r²SCAN gives Ti3GaC2 MAX phase an electrons per atom (filled shells, Ti 3d) of 2.8, a band centre from the Fermi level (filled shells, Ti 3d) of -2.62 eV, an electrons per atom (filled shells, Ga 4s) of 1.2, a band centre from the Fermi level (filled shells, Ga 4s) of -5.83 eV, an electrons per atom (filled shells, Ga 4p) of 2.3 and a band centre from the Fermi level (filled shells, Ga 4p) of -2.43 eV. r²SCAN gives La3InSi [Fmm2] an electrons per atom (filled shells, La 5d) of 2.1, a band centre from the Fermi level (filled shells, La 5d) of -1.56 eV, an electrons per atom (filled shells, La 4f) of 0.1, a band centre from the Fermi level (filled shells, La 4f) of -1.08 eV, an electrons per atom (filled shells, In 5s) of 1.2 and a band centre from the Fermi level (filled shells, In 5s) of -5.33 eV. r²SCAN gives Ta3Rh4Pd [Pmma] an electrons per atom (filled shells, Ta 5d) of 3.8, a band centre from the Fermi level (filled shells, Ta 5d) of -2.84 eV, an electrons per atom (filled shells, Rh 4d) of 8.2, a band centre from the Fermi level (filled shells, Rh 4d) of -3.03 eV, an electrons per atom (filled shells, Pd 4d) of 9.1 and a band centre from the Fermi level (filled shells, Pd 4d) of -3.69 eV. r²SCAN gives BaPd4Ga8 [I4/mmm] an electrons per atom (filled shells, Ga 4p) of 2.1 and a band centre from the Fermi level (filled shells, Ga 4p) of -3.83 eV. r²SCAN gives V6GeSi [Pm-3] an electrons per atom (filled shells, V 3d) of 4.0, a band centre from the Fermi level (filled shells, V 3d) of -1.52 eV, an electrons per atom (filled shells, Ge 4s) of 1.3, a band centre from the Fermi level (filled shells, Ge 4s) of -9.63 eV, an electrons per atom (filled shells, Ge 4p) of 3.3 and a band centre from the Fermi level (filled shells, Ge 4p) of -3.61 eV. r2SCAN+rVV10 predicts that triclinic Ag5UCl12 [P-1] has an electrons per atom (filled shells, Ag 4d) of 9.7, a band centre from the Fermi level (filled shells, Ag 4d) of -2.79 eV, an electrons per atom (filled shells, U 6d) of 2.4, an electrons per atom (filled shells, U 5f) of 2.7, a band centre from the Fermi level (filled shells, U 5f) of -1.73 eV and an electrons per atom (filled shells, Cl 3p) of 5.4. r²SCAN gives orthorhombic ZrAuGe [Pnma] an electrons per atom (filled shells, Zr 4d) of 3.2, a band centre from the Fermi level (filled shells, Zr 4d) of -2.41 eV, an electrons per atom (filled shells, Au 5d) of 9.5, a band centre from the Fermi level (filled shells, Au 5d) of -5.83 eV, an electrons per atom (filled shells, Ge 4s) of 1.4 and a band centre from the Fermi level (filled shells, Ge 4s) of -9.73 eV. r²SCAN gives LiNd2Si2 [P4/mbm] an electrons per atom (filled shells, Nd 5d) of 2.2, a band centre from the Fermi level (filled shells, Nd 5d) of -1.87 eV, an electrons per atom (filled shells, Si 3p) of 3.1 and a band centre from the Fermi level (filled shells, Si 3p) of -2.06 eV.